WIrRh2 in Cmcm by DFT-PBEsol -> volume of the conventional unit cell 224.1 Å³, number of formula units Z 4